{"compound": "SiSe2", "space_group": "I-42d", "method": "r2SCAN with the gap of HSE06, with independent particles", "film's extinction coefficient k at 532 nm": 0.00, "film's refractive index n at 532 nm": 2.60}
{"compound": "Cs3Mo2O7Br", "space_group": "P63/mmc", "method": "r2SCAN with the gap of HSE06, with independent particles", "film's extinction coefficient k at 532 nm": 0.00, "film's refractive index n at 532 nm": 1.87}
{"compound": "tetragonal perovskite SrSnO3", "method": "r2SCAN with the gap of HSE06, with independent particles", "film's extinction coefficient k at 532 nm": 0.00, "film's refractive index n at 532 nm": 1.96}